RhP3 (space group Im-3) | PBEsol, quasi-harmonic to first order, at constant pressure, with the electrons' part, if any | molar heat capacity Cp at 300 K using the PBEsol functional: 82.8 J/(mol K)
Li2SrAs2 (space group I4/mmm) | PBEsol, harmonic | upper bound over lower bound of the lowest phononic bandgap from DFT-PBEsol (taken as 1 without a gap): 1.39 | PBEsol zero-point energy: 39.2 meV atom⁻¹ | vibrational contribution to the entropy at T = 298 K from DFT-PBEsol: 154.5 J/(mol K)
rock-salt PbSe (space group Fm-3m) | DFT-PBEsol | mean linear expansion coefficient α at 300 K: 18.19 ppm/K | macroscopic Grüneisen parameter at 300 K: 2.051 | molar heat capacity at constant pressure and 300 K: 50.76 J/(mol K) | entropy at 298.15 K: 100.42 J/(mol K); vs experimental value: linear thermal expansion coefficient = 19.4 10⁻⁶/K (cubic, 300 K), Grüneisen parameter = 1.65 (NaCl type), heat capacity = 50.3 J/(mol K) (NaCl type, 300 K), standard entropy = 102.5 J/(mol K) (298 K)
ScCuSn (space group P63mc), element: Sn | r2SCAN, harmonic | upper bound over lower bound of the lowest forbidden phonon frequency range (DFT-r2SCAN, 1 if there is none): 1 | zero-point energy (r2SCAN): 29.8 meV atom⁻¹ | r2SCAN vibrational entropy at 298 K: 101.1 J/(mol K) | tin phonon band centre ωav (r2SCAN): 136 cm⁻¹ | Sn-sublattice mean force constant at the r2SCAN level: 147 N/m | RMS displacement of Sn along one axis at 0 K (r2SCAN): 0.035 Å